- orthorhombic CuZr6N4 in Cmcm: HSE06 calculated band gap 0.0 eV
- rhombohedral NiAu in R-3m: LDA calculated band gap 0.0 eV
- triclinic PbBiAsO5 in P-1: HSE06 calculated band gap 4.3 eV
- CoRhIr6 in P4/mmm: HSE06 calculated band gap 0.0 eV
- tetragonal ScZr4N5 in I4/m: HSE06 calculated band gap 0.0 eV
- trigonal BaUNpS6 in P-31c: HSE06 calculated band gap 2.2 eV
- monoclinic Tl2Cu2ZrSe4 in C2/m: HSE06 calculated band gap 0.8 eV
- tetragonal MgHfPt4Zn2 in P4/mmm, in the unit cell of MgHfRh4Zn2: HISS calculated band gap 0.0 eV